Calculated properties

r2SCAN+SOC run on tetragonal silver monoxide (remark: The undoped crystal's own electrons and holes change the coefficient by 10 μV/K or more up to 10¹⁹ per cm³ at 300 K, up to 10²⁰ at 600 K and up to 10²¹ at 900 K, and the second set's often at heavier doping and lower temperature too. Those values, of which some even have their sign reversed, hang on the gap, and on giving electrons and holes the same relaxation time. r2SCAN usually makes a gap too narrow. HSE06 gives these bands a gap of 0.89 eV) finished: electrical conductivity per relaxation time σ/τ of the undoped material at 300 K = 0.096 ×10¹⁸ per Ω m s, electrical conductivity per relaxation time σ/τ of the undoped material at 600 K = 2.2 ×10¹⁸ per Ω m s, electrical conductivity per relaxation time σ/τ of the undoped material at 900 K = 7.2 ×10¹⁸ per Ω m s
r2SCAN+SOC run on tetragonal Cu4SiP8 (space group I4_1/a) (remark: The undoped crystal's own electrons and holes change the coefficient by 10 μV/K or more up to 10¹⁸ per cm³ at 900 K, and the second set's often at heavier doping and lower temperature too. Those values hang on the gap, and on giving electrons and holes the same relaxation time. r2SCAN usually makes a gap too narrow. HSE06 gives these bands a gap of 1.91 eV) finished: a-axis electrical conductivity per relaxation time σ/τ of the undoped material at 900 K = 0.0035 ×10¹⁸ per Ω m s, undoped electrical conductivity over relaxation time along the c axis at 900 K = 0.0034 ×10¹⁸ per Ω m s
r2SCAN+SOC run on Tl6TeO12 (space group R-3) (remark: The undoped crystal's own electrons and holes change the coefficient by 10 μV/K or more up to 10²⁰ per cm³ at 300 K, up to 10²¹ at 600 K and up to 10²¹ at 900 K, and the second set's often at heavier doping and lower temperature too. Those values, of which some even have their sign reversed, hang on the gap, and on giving electrons and holes the same relaxation time. r2SCAN usually makes a gap too narrow. HSE06 gives these bands a gap of 0.81 eV; The holes are so heavy that they may hop rather than move in bands, which the calculation assumes) finished: electrical conductivity per relaxation time σ/τ of the undoped material at 300 K = 0.80 ×10¹⁸ per Ω m s, electrical conductivity per relaxation time σ/τ of the undoped material at 600 K = 3.7 ×10¹⁸ per Ω m s, electrical conductivity per relaxation time σ/τ of the undoped material at 900 K = 7.6 ×10¹⁸ per Ω m s
r2SCAN+SOC run on monoclinic RbSc5Te8 (space group C2/m) (remark: The undoped crystal's own electrons and holes change the coefficient by 10 μV/K or more up to 10¹⁹ per cm³ at 600 K and up to 10¹⁹ at 900 K, and the second set's often at heavier doping and lower temperature too. Those values hang on the gap, and on giving electrons and holes the same relaxation time. r2SCAN usually makes a gap too narrow. HSE06 gives these bands a gap of 0.71 eV) finished: intrinsic conductivity normalised by the scattering time τ along the axis of highest σ at 300 K = 0.0032 ×10¹⁸ per Ω m s, intrinsic conductivity normalised by the scattering time τ along the axis of highest σ at 600 K = 0.29 ×10¹⁸ per Ω m s, intrinsic conductivity normalised by the scattering time τ along the axis of highest σ at 900 K = 1.6 ×10¹⁸ per Ω m s, undoped electrical conductivity over relaxation time along the second principal axis at 300 K = 0.0018 ×10¹⁸ per Ω m s, undoped electrical conductivity over relaxation time along the second principal axis at 600 K = 0.18 ×10¹⁸ per Ω m s, undoped electrical conductivity over relaxation time along the second principal axis at 900 K = 0.99 ×10¹⁸ per Ω m s
HSE06+SOC run on InSbS (space group Cm) finished: intrinsic conductivity normalised by the scattering time τ along the axis of highest σ at 600 K = 5e-05 ×10¹⁸ per Ω m s, intrinsic conductivity normalised by the scattering time τ along the axis of highest σ at 900 K = 0.0048 ×10¹⁸ per Ω m s, undoped electrical conductivity over relaxation time along the second principal axis at 600 K = 4.5e-05 ×10¹⁸ per Ω m s, undoped electrical conductivity over relaxation time along the second principal axis at 900 K = 0.0042 ×10¹⁸ per Ω m s, relaxation-time-normalized conductivity at 600 K (undoped, third-highest principal value) = 2.7e-05 ×10¹⁸ per Ω m s, relaxation-time-normalized conductivity at 900 K (undoped, third-highest principal value) = 0.0027 ×10¹⁸ per Ω m s
HSE06+SOC run on In7AlSb8 (space group F-43m) finished: electrical conductivity per relaxation time σ/τ of the undoped material at 300 K = 0.00062 ×10¹⁸ per Ω m s, electrical conductivity per relaxation time σ/τ of the undoped material at 600 K = 0.062 ×10¹⁸ per Ω m s, electrical conductivity per relaxation time σ/τ of the undoped material at 900 K = 0.34 ×10¹⁸ per Ω m s
r2SCAN+SOC run on monoclinic BaAgInSe3 (space group P2_1/m) (remark: The undoped crystal's own electrons and holes change the coefficient by 10 μV/K or more up to 10¹⁸ per cm³ at 900 K, and the second set's often at heavier doping and lower temperature too. Those values hang on the gap, and on giving electrons and holes the same relaxation time. r2SCAN usually makes a gap too narrow. HSE06 gives these bands a gap of 1.30 eV) finished: electrical conductivity per relaxation time σ/τ of the undoped material at 600 K = 0.00059 ×10¹⁸ per Ω m s, electrical conductivity per relaxation time σ/τ of the undoped material at 900 K = 0.019 ×10¹⁸ per Ω m s
r2SCAN+SOC run on monoclinic InSbSe (space group Cm) finished: electrical conductivity per relaxation time σ/τ of the undoped material at 600 K = 4.5e-05 ×10¹⁸ per Ω m s, electrical conductivity per relaxation time σ/τ of the undoped material at 900 K = 0.0039 ×10¹⁸ per Ω m s
HSE06+SOC run on rhombohedral BiSiTe3 (space group R-3) finished: electrical conductivity per relaxation time σ/τ of the undoped material at 300 K = 0.00035 ×10¹⁸ per Ω m s, electrical conductivity per relaxation time σ/τ of the undoped material at 600 K = 0.048 ×10¹⁸ per Ω m s, electrical conductivity per relaxation time σ/τ of the undoped material at 900 K = 0.34 ×10¹⁸ per Ω m s
HSE06+SOC run on cubic nickel diphosphide (space group Pa-3) finished: electrical conductivity per relaxation time σ/τ of the undoped material at 300 K = 6.5 ×10¹⁸ per Ω m s, electrical conductivity per relaxation time σ/τ of the undoped material at 600 K = 15 ×10¹⁸ per Ω m s, electrical conductivity per relaxation time σ/τ of the undoped material at 900 K = 26 ×10¹⁸ per Ω m s
r2SCAN+SOC run on monoclinic MgCd2O3 (space group Cc) (remark: The undoped crystal's own electrons and holes change the coefficient by 10 μV/K or more up to 10¹⁸ per cm³ at 900 K, and the second set's often at heavier doping and lower temperature too. Those values hang on the gap, and on giving electrons and holes the same relaxation time. r2SCAN usually makes a gap too narrow. HSE06 gives these bands a gap of 2.01 eV) finished: electrical conductivity per relaxation time σ/τ of the undoped material at 600 K = 0.00036 ×10¹⁸ per Ω m s, electrical conductivity per relaxation time σ/τ of the undoped material at 900 K = 0.020 ×10¹⁸ per Ω m s
HSE06 run on hexagonal SmAgPb (space group P6_3mc) finished: electrical conductivity per relaxation time σ/τ of the undoped material at 300 K = 66 ×10¹⁸ per Ω m s, electrical conductivity per relaxation time σ/τ of the undoped material at 600 K = 67 ×10¹⁸ per Ω m s, electrical conductivity per relaxation time σ/τ of the undoped material at 900 K = 68 ×10¹⁸ per Ω m s
HSE06+SOC run on Ca5Al2P6 (space group Pbam) finished: a-axis electrical conductivity per relaxation time σ/τ of the undoped material at 600 K = 2.2e-05 ×10¹⁸ per Ω m s, a-axis electrical conductivity per relaxation time σ/τ of the undoped material at 900 K = 0.0013 ×10¹⁸ per Ω m s, undoped electrical conductivity over relaxation time along the b axis at 600 K = 6.4e-05 ×10¹⁸ per Ω m s, undoped electrical conductivity over relaxation time along the b axis at 900 K = 0.0042 ×10¹⁸ per Ω m s, undoped electrical conductivity over relaxation time along the c axis at 600 K = 0.00026 ×10¹⁸ per Ω m s, undoped electrical conductivity over relaxation time along the c axis at 900 K = 0.019 ×10¹⁸ per Ω m s
r2SCAN+SOC run on La2Ru3Ge5 (space group Ibam) (remark: The undoped crystal's own electrons and holes change the coefficient by 10 μV/K or more up to 10²¹ per cm³ at 300 K, up to 10²¹ at 600 K and up to 10²¹ at 900 K, and the second set's often at heavier doping and lower temperature too. Those values hang on the overlap, and on giving electrons and holes the same relaxation time. HSE06 gives these bands no gap) finished: a-axis electrical conductivity per relaxation time σ/τ of the undoped material at 300 K = 35 ×10¹⁸ per Ω m s, a-axis electrical conductivity per relaxation time σ/τ of the undoped material at 600 K = 44 ×10¹⁸ per Ω m s, a-axis electrical conductivity per relaxation time σ/τ of the undoped material at 900 K = 49 ×10¹⁸ per Ω m s, undoped electrical conductivity over relaxation time along the b axis at 300 K = 20 ×10¹⁸ per Ω m s, undoped electrical conductivity over relaxation time along the b axis at 600 K = 24 ×10¹⁸ per Ω m s, undoped electrical conductivity over relaxation time along the b axis at 900 K = 28 ×10¹⁸ per Ω m s
r2SCAN+SOC run on monoclinic Sr2Cu2ZrS5 (space group C2/m) (remark: The undoped crystal's own electrons and holes change the coefficient by 10 μV/K or more up to 10¹⁸ per cm³ at 300 K, up to 10¹⁹ at 600 K and up to 10²⁰ at 900 K, and the second set's often at heavier doping and lower temperature too. Those values, of which some even have their sign reversed, hang on the gap, and on giving electrons and holes the same relaxation time. r2SCAN usually makes a gap too narrow. HSE06 gives these bands a gap of 0.91 eV) finished: electrical conductivity per relaxation time σ/τ of the undoped material at 300 K = 0.0062 ×10¹⁸ per Ω m s, electrical conductivity per relaxation time σ/τ of the undoped material at 600 K = 0.29 ×10¹⁸ per Ω m s, electrical conductivity per relaxation time σ/τ of the undoped material at 900 K = 1.4 ×10¹⁸ per Ω m s
HSE06+SOC run on tetragonal YAgSe2 (space group P-42_1m) finished: a-axis electrical conductivity per relaxation time σ/τ of the undoped material at 900 K = 3.2e-05 ×10¹⁸ per Ω m s, undoped electrical conductivity over relaxation time along the c axis at 900 K = 4.3e-05 ×10¹⁸ per Ω m s
r2SCAN+SOC run on triclinic BiCuS (space group P1) (remark: The undoped crystal's own electrons and holes change the coefficient by 10 μV/K or more up to 10²¹ per cm³ at 300 K, up to 10²¹ at 600 K and up to 10²¹ at 900 K, and the second set's often at heavier doping and lower temperature too. Those values, of which some even have their sign reversed, hang on the overlap, and on giving electrons and holes the same relaxation time. r2SCAN can close a real gap. HSE06 gives these bands no gap) finished: intrinsic conductivity normalised by the scattering time τ along the axis of highest σ at 300 K = 60 ×10¹⁸ per Ω m s, intrinsic conductivity normalised by the scattering time τ along the axis of highest σ at 600 K = 65 ×10¹⁸ per Ω m s, intrinsic conductivity normalised by the scattering time τ along the axis of highest σ at 900 K = 72 ×10¹⁸ per Ω m s, undoped electrical conductivity over relaxation time along the second principal axis at 300 K = 29 ×10¹⁸ per Ω m s, undoped electrical conductivity over relaxation time along the second principal axis at 600 K = 32 ×10¹⁸ per Ω m s, undoped electrical conductivity over relaxation time along the second principal axis at 900 K = 38 ×10¹⁸ per Ω m s
HSE06+SOC run on monoclinic Ag6Te2Se (space group C2/m) finished: electrical conductivity per relaxation time σ/τ of the undoped material at 300 K = 0.23 ×10¹⁸ per Ω m s, electrical conductivity per relaxation time σ/τ of the undoped material at 600 K = 1.2 ×10¹⁸ per Ω m s, electrical conductivity per relaxation time σ/τ of the undoped material at 900 K = 2.7 ×10¹⁸ per Ω m s
HSE06+SOC run on rhombohedral AgAsSe2 (space group R-3m) finished: electrical conductivity per relaxation time σ/τ of the undoped material at 300 K = 0.0041 ×10¹⁸ per Ω m s, electrical conductivity per relaxation time σ/τ of the undoped material at 600 K = 0.56 ×10¹⁸ per Ω m s, electrical conductivity per relaxation time σ/τ of the undoped material at 900 K = 3.9 ×10¹⁸ per Ω m s
HSE06+SOC run on GaGeSe (space group R-3m) finished: electrical conductivity per relaxation time σ/τ of the undoped material at 600 K = 0.00024 ×10¹⁸ per Ω m s, electrical conductivity per relaxation time σ/τ of the undoped material at 900 K = 0.011 ×10¹⁸ per Ω m s
r2SCAN+SOC run on tetragonal RhAsO4 (space group I4_1md) (remark: The undoped crystal's own electrons and holes change the coefficient by 10 μV/K or more up to 10¹⁹ per cm³ at 300 K, up to 10²⁰ at 600 K and up to 10²¹ at 900 K, and the second set's often at heavier doping and lower temperature too. Those values, of which some even have their sign reversed, hang on the gap, and on giving electrons and holes the same relaxation time. r2SCAN usually makes a gap too narrow. HSE06 gives these bands a gap of 1.50 eV) finished: a-axis electrical conductivity per relaxation time σ/τ of the undoped material at 300 K = 0.028 ×10¹⁸ per Ω m s, a-axis electrical conductivity per relaxation time σ/τ of the undoped material at 600 K = 0.99 ×10¹⁸ per Ω m s, a-axis electrical conductivity per relaxation time σ/τ of the undoped material at 900 K = 3.9 ×10¹⁸ per Ω m s, undoped electrical conductivity over relaxation time along the c axis at 300 K = 0.010 ×10¹⁸ per Ω m s, undoped electrical conductivity over relaxation time along the c axis at 600 K = 0.37 ×10¹⁸ per Ω m s, undoped electrical conductivity over relaxation time along the c axis at 900 K = 1.5 ×10¹⁸ per Ω m s
HSE06+SOC run on rhombohedral SnSb2Te4 (space group R-3m) finished: a-axis electrical conductivity per relaxation time σ/τ of the undoped material at 300 K = 0.058 ×10¹⁸ per Ω m s, a-axis electrical conductivity per relaxation time σ/τ of the undoped material at 600 K = 0.73 ×10¹⁸ per Ω m s, a-axis electrical conductivity per relaxation time σ/τ of the undoped material at 900 K = 2.7 ×10¹⁸ per Ω m s, undoped electrical conductivity over relaxation time along the c axis at 300 K = 0.0096 ×10¹⁸ per Ω m s, undoped electrical conductivity over relaxation time along the c axis at 600 K = 0.20 ×10¹⁸ per Ω m s, undoped electrical conductivity over relaxation time along the c axis at 900 K = 1.0 ×10¹⁸ per Ω m s
r2SCAN+SOC run on rhombohedral TlBiS2 (thallium bismuth sulfide) (space group R-3m) (remark: The undoped crystal's own electrons and holes change the coefficient by 10 μV/K or more up to 10¹⁸ per cm³ at 300 K, up to 10¹⁹ at 600 K and up to 10¹⁹ at 900 K, and the second set's often at heavier doping and lower temperature too. Those values, of which some even have their sign reversed, hang on the gap, and on giving electrons and holes the same relaxation time. r2SCAN usually makes a gap too narrow. HSE06 gives these bands a gap of 0.27 eV) finished: electrical conductivity per relaxation time σ/τ of the undoped material at 300 K = 0.043 ×10¹⁸ per Ω m s, electrical conductivity per relaxation time σ/τ of the undoped material at 600 K = 0.37 ×10¹⁸ per Ω m s, electrical conductivity per relaxation time σ/τ of the undoped material at 900 K = 1.3 ×10¹⁸ per Ω m s
HSE06+SOC run on rhombohedral ScSbSe3 (space group R3m) finished: electrical conductivity per relaxation time σ/τ of the undoped material at 600 K = 0.00029 ×10¹⁸ per Ω m s, electrical conductivity per relaxation time σ/τ of the undoped material at 900 K = 0.012 ×10¹⁸ per Ω m s